DFT results

1. Ag1 Ba2 Ca1 Hf3 O12 Ta1 [P1, #1], temperature: 300: Boltzmann equation in PET-MAD, on a structure that the potential relaxed and DFT didn't MLIP-BTE ⟨κ_lat⟩ at 300 K 1.76 W m⁻¹ K⁻¹, κ_L along the highest-κ_L direction (BTE, MLIP, 300 K) 1.82 W m⁻¹ K⁻¹, smallest eigenvalue of κ_lat (ML potential, phonon BTE, T = 300 K) 1.70 W m⁻¹ K⁻¹, ratio of maximum to minimum directional lattice thermal conductivity at 300 K from the Boltzmann transport equation with a machine learning interatomic potential 1.07, orientation-averaged phonon thermal conductivity at 300 K excluding phonon-isotope scattering (BTE with MLIP force constants) 1.76 W m⁻¹ K⁻¹, MLIP-BTE fraction of phonon thermal conductivity arising from intermode tunneling at 300 K 43.79 %
2. Al2 Se3 [Imm2, #44], temperature: 300: Boltzmann equation in PET-MAD, on a structure that the potential relaxed and DFT didn't MLIP-BTE ⟨κ_lat⟩ at 300 K 10.35 W m⁻¹ K⁻¹, κ_L along the highest-κ_L direction (BTE, MLIP, 300 K) 15.92 W m⁻¹ K⁻¹, smallest eigenvalue of κ_lat (ML potential, phonon BTE, T = 300 K) 7.16 W m⁻¹ K⁻¹, ratio of maximum to minimum directional lattice thermal conductivity at 300 K from the Boltzmann transport equation with a machine learning interatomic potential 2.22, orientation-averaged phonon thermal conductivity at 300 K excluding phonon-isotope scattering (BTE with MLIP force constants) 10.97 W m⁻¹ K⁻¹, avg. phonon linewidth/frequency (300 K, BTE, ML potential) 0.86 %